At the DFT (r2SCAN) level, VWMo2 (P4/mmm, No. 123) shows an E_hull of 9 meV atom⁻¹, an E_coh of 6.08 eV atom⁻¹, an electronic density of states at the Fermi level N(EF) of 0.45 per eV per atom, an unenhanced Sommerfeld coefficient γ of 4.24 mJ/(mol K²), a density of 11.76 g/cm^3 and an energy of formation including the spin-orbit interaction of -0.096 eV atom⁻¹.

At the PBEsol+DMFT level, NiCo2Ge2 (P-6m2, No. 187) (remark: not the ground state) shows a Sommerfeld constant of 20.945 mJ/(mol K²).

According to r²SCAN+rVV10, amorphous Si77Al15Na8 oxide (remark: a learned potential made the glass; the cells have voids) has a lattice vibrational entropy at 300 K of 1.77 k_B per atom and a zero-point energy of 100 meV atom⁻¹.

According to r²SCAN, quasi-harmonic to first order, at constant pressure, with the electrons' part, if any, Sc4Ir2Pd (R-3m) has a constant-pressure heat capacity Cp at 300 K computed with the r2SCAN functional of 169.4 J/(mol K).

At the DFT (r2SCAN) level, Zn3(AsO4)2·4H2O (P-1, No. 2) shows a vibrational contribution to the entropy at 50 K of 30 J/(mol K), a vibrational contribution to the entropy at 100 K of 105 J/(mol K), a vibrational contribution to the entropy at 200 K of 260 J/(mol K), a vibrational contribution to the entropy at 298 K of 392 J/(mol K), a vibrational contribution to the entropy at 600 K of 692 J/(mol K) and a vibrational contribution to the entropy at 1000 K of 952 J/(mol K).

At the DFT (r2SCAN) level, a-Co49Fe24Zr15Si12 (at.%) (remark: a learned potential made the glass) shows a lattice vibrational entropy at 300 K of 3.58 k_B per atom and a zero-point energy of 37.0 meV atom⁻¹.

According to r²SCAN+rVV10, Tl4HgI6 (P4/mnc) has a heat capacity Cv at 50 K of 221 J/(mol K), a heat capacity Cv at 100 K of 257 J/(mol K), a heat capacity Cv at 200 K of 270 J/(mol K), a heat capacity Cv at 298 K of 273 J/(mol K), a heat capacity Cv at 600 K of 274 J/(mol K) and a heat capacity Cv at 1000 K of 274 J/(mol K).

According to r²SCAN+U, ZnNi2SbO6 (R3) has an E_hull of 63 meV atom⁻¹, an electronic density of states at the Fermi level N(EF) of 0.03 per eV per atom, an unenhanced Sommerfeld coefficient γ of 0.7 mJ/(mol K²), a density of 6.40 g/cm^3 and an energy of formation including the spin-orbit interaction of -1.402 eV atom⁻¹.

According to DFT (r2SCAN), Ba6NiAg2 (P21/c) has an E_hull of 27 meV atom⁻¹, an E_coh of 2.61 eV atom⁻¹, an electronic density of states at the Fermi level N(EF) of 0.75 per eV per atom, an unenhanced Sommerfeld coefficient γ of 16.02 mJ/(mol K²) and a density of 4.57 g/cm^3.

At the PBEsol+DMFT level, MgFeNi2C (P4/mmm, No. 123) (ε_[100] = -1.5%, uniaxial) shows a Sommerfeld constant of 7.095 mJ/(mol K²).

At the r²SCAN+U level, yttrium chromate(V) (YCrO4) (I4122, No. 98) shows a heat capacity Cv at 50 K of 15.6 J/(mol K), a heat capacity Cv at 100 K of 49.8 J/(mol K), a heat capacity Cv at 200 K of 91.8 J/(mol K), a heat capacity Cv at 298 K of 112.2 J/(mol K), a heat capacity Cv at 600 K of 136.8 J/(mol K) and a heat capacity Cv at 1000 K of 144.6 J/(mol K).

At the DFT (r2SCAN) level, W2MoB (Cmcm) shows an E_hull of 112 meV atom⁻¹, an E_coh of 7.09 eV atom⁻¹, an electronic density of states at the Fermi level N(EF) of 0.51 per eV per atom, an unenhanced Sommerfeld coefficient γ of 4.80 mJ/(mol K²), a density of 14.86 g/cm^3 and an energy of formation including the spin-orbit interaction of -0.143 eV atom⁻¹.